Q: What does r2SCAN + SOC give for n-type carriers in AgInGeSe4 (space group I-4)?
A: The S (900 K, doping 1e+18 cm⁻³) is -409 μV K⁻¹, the S (900 K, doping 1e+19 cm⁻³) is -221 μV K⁻¹ and the S (900 K, doping 1e+20 cm⁻³) is -91 μV K⁻¹.

Q: What does r2SCAN + SOC give for hole carriers in KScO2 (space group R-3m)?
A: The S (900 K, doping 1e+18 cm⁻³) is 861 μV K⁻¹, the S (900 K, doping 1e+19 cm⁻³) is 663 μV K⁻¹, the S (900 K, doping 1e+20 cm⁻³) is 465 μV K⁻¹ and the S (900 K, doping 1e+21 cm⁻³) is 273 μV K⁻¹.

Task: estimate the r2SCAN + SOC result for electrons in half-Heusler TaCoSn (space group F-43m) (remark: The undoped crystal's own electrons and holes change the coefficient by 10 μV/K or more up to 10¹⁸ per cm³ at 900 K, and the second set's often at heavier doping and lower temperature too. Those values hang on the gap, and on giving electrons and holes the same relaxation time. HSE06 gives these bands a gap of 1.44 eV).
Answer: S (900 K, doping 1e+18 cm⁻³) -527 μV K⁻¹, S (900 K, doping 1e+19 cm⁻³) -557 μV K⁻¹, S (900 K, doping 1e+20 cm⁻³) -364 μV K⁻¹ and S (900 K, doping 1e+21 cm⁻³) -181 μV K⁻¹

Task: estimate the r2SCAN + SOC result for holes in LaY2ScSe6 (space group R3).
Answer: S (900 K, doping 1e+18 cm⁻³) 717 μV K⁻¹, S (900 K, doping 1e+19 cm⁻³) 520 μV K⁻¹, S (900 K, doping 1e+20 cm⁻³) 326 μV K⁻¹ and S (900 K, doping 1e+21 cm⁻³) 156 μV K⁻¹

Q: What does HSE06 + SOC give for hole carriers in InAsF6 (space group R-3) (remark: The holes are so heavy that they may hop rather than move in bands, which the calculation assumes)?
A: The S (900 K, doping 1e+18 cm⁻³) is 859 μV K⁻¹, the S (900 K, doping 1e+19 cm⁻³) is 661 μV K⁻¹, the S (900 K, doping 1e+20 cm⁻³) is 462 μV K⁻¹ and the S (900 K, doping 1e+21 cm⁻³) is 262 μV K⁻¹.

Task: estimate the HSE06 + SOC result for hole carriers in BN (space group P63/mmc).
Answer: S (900 K, doping 1e+18 cm⁻³) 685 μV K⁻¹, S (900 K, doping 1e+19 cm⁻³) 487 μV K⁻¹, S (900 K, doping 1e+20 cm⁻³) 292 μV K⁻¹ and S (900 K, doping 1e+21 cm⁻³) 122 μV K⁻¹

Q: What does r2SCAN + SOC give for hole carriers in Ba2ZrSe2S2 (space group I4/mmm) (remark: The undoped crystal's own electrons and holes change the coefficient by 10 μV/K or more up to 10¹⁸ per cm³ at 600 K and up to 10¹⁹ at 900 K, and the second set's often at heavier doping and lower temperature too. Those values, of which some even have their sign reversed, hang on the gap, and on giving electrons and holes the same relaxation time. r2SCAN usually makes a gap too narrow. HSE06 gives these bands a gap of 1.03 eV)?
A: The S (900 K, doping 1e+18 cm⁻³) is -204 μV K⁻¹, the S (900 K, doping 1e+19 cm⁻³) is 303 μV K⁻¹, the S (900 K, doping 1e+20 cm⁻³) is 347 μV K⁻¹ and the S (900 K, doping 1e+21 cm⁻³) is 168 μV K⁻¹.

Q: What does HSE06 + SOC give for n-type carriers in Si2Te (space group Cmcm)?
A: The S (900 K, doping 1e+18 cm⁻³) is -24 μV K⁻¹, the S (900 K, doping 1e+19 cm⁻³) is -42 μV K⁻¹, the S (900 K, doping 1e+20 cm⁻³) is -147 μV K⁻¹ and the S (900 K, doping 1e+21 cm⁻³) is -113 μV K⁻¹.